Calculated properties

| compound | symmetry | functional | remark | bulk over shear modulus | longitudinal sound speed [km/s] | transverse sound speed [km/s] | mean sound speed [km/s] | Debye temperature [K] | minimum lattice thermal conductivity [W/(m K)] |
|---|---|---|---|---|---|---|---|---|---|
| cubic Ni4CuIn | F-43m | r²SCAN | metallic, and in good metals electrons carry most of the heat | 2.87 | 5.18 | 2.52 | 2.84 | 365 | 1.1 |